According to r2SCAN, AcCoC2 [Amm2] has a total magnetic moment of 0.00 μB/formula unit. At the r2SCAN+D4 level, HgP2 [P-3m1] shows a net moment per formula unit of 0.00 μB. At the r2SCAN level, Ca3CuRhO6 [C2/c] shows a magnetic moment per formula unit of 0.00 μB. At the r2SCAN+rVV10 level, orthorhombic NpSI [Pmmn] shows a magnetic moment of 0.00 μB per formula unit. According to PBE, FeB-type MnB [Pnma] has a total magnetic moment per formula unit of 1.83 μB. According to r2SCAN, cubic Ti₂FeNi [Fm-3m] has a total magnetic moment of 1.07 μB per formula unit. At the PBEsol level, cubic VPt₂Al [Fm-3m] (remark: another spin order may be lower) shows a total magnetic moment per formula unit of 1.80 μB. According to revPBE, cubic Co₃PbN [Pm-3m] (remark: another spin order may be lower) has a total spin moment of 3.74 μB/formula unit. At the HSE06 level, orthorhombic BaAl₂B₂O₇ [Pmn2₁] shows a net magnetic moment of 0.00 μB per formula unit. According to r2SCAN, orthorhombic Mg₅Pd₆Bi [Cmmm] has a magnetic moment of 0.00 μB/formula unit. According to PBE, hexagonal MnSb [P6₃/mmc] has a net magnetic moment of 2.99 μB/formula unit. At the r2SCAN+U+rVV10 level, MnRuBr5 [P1] shows a magnetic moment per formula unit of 0.00 μB.